Co5ScP2 (Immm) was studied in r2SCAN, where its N(EF) equals 0.54 per eV per atom.
Within r2SCAN+rVV10, C2/m Hf2Te(001) on P63/mmc TlInS2(10-10) (remark: this method failed a lab check: work of separation) is found to have a W_sep of 0.98 J/m^2.
119Sn Mössbauer spectroscopy of SnCu6Sc12 (Im-3) was studied in r2SCAN, where its Sn Mössbauer isomer shift with respect to CaSnO3 or SnO2 equals 1.59 mm/s and its electric quadrupole splitting at the tin nucleus equals 0.00 mm/s.
Be3B (Pnma) was studied in r2SCAN, where its magnetic moment equals 0.0 μ_B/atom.
Within r2SCAN, Ca2Ir4Ga3Sn (P-4m2) (remark: metallic, and in good metals electrons carry most of the heat) is found to have a bulk-to-shear modulus ratio of 4.04, a longitudinal sound velocity of 4.05 km/s, a sound velocity vT (shear mode) of 1.75 km/s, an average sound velocity of 1.97 km/s, a Debye temperature of 220 K and a κ_min of 0.59 W/m-K.
Within PBEsol, NbCo6Ti5 (Cmmm) is found to have a volume per atom of 13 Å³/atom.
Ba3Au4In7 (C2/m) was studied in r2SCAN (remark: metallic, and in good metals electrons carry most of the heat), where its bulk-to-shear modulus ratio equals 3.21, its longitudinal sound velocity equals 2.86 km/s, its sound velocity vT (shear mode) equals 1.34 km/s, its average sound velocity equals 1.51 km/s, its Debye temperature equals 150 K and its κ_min equals 0.35 W/m-K.
Within r2SCAN+rVV10, the MgPd (100) (Pm-3m)/Ba2OTe (001) (P4/nmm) interface, coincidence cell 2 is found to have a minimum atom–atom distance between film and substrate of 2.73 Å and an interface dipole barrier of 2.26 eV.
Ag2TeI4 (I4/m) was studied in r2SCAN+D3(BJ)-ATM, where its lowest zone-centre optic mode frequency (negative when imaginary) equals 33.49 cm-1, its one-third of the trace of the high-frequency dielectric tensor equals 6.340 and its n_avg (long-wavelength limit, mean over directions) equals 2.518.
Within PBEsol, a slab cut parallel to the (100) plane of Zn3AuCa (about 8 Å thick, with copper in place of the outermost gold) is found to have an average nearest-neighbor distance of 2.592 Å, a thickness d from the bottommost to the topmost atom of 5.985 Å and a dNN between a substituted site and the rest of the film of 2.417 Å.
Within r2SCAN+rVV10, BaAuP (P213) is found to have an E_hull of 59 meV per atom, a cohesive energy (E_coh) of 4.18 eV per atom, a ρ of 7.94 g/cm3 and a DFT+SOC formation energy of -0.989 eV per atom.
Within r2SCAN, the (01-12) face of AlCu2IrSc4 (R-3m) (terminated by Cu over Sc) is found to have a perpendicular relaxation of the outermost copper atoms away from the slab's central plane of -0.38 Å.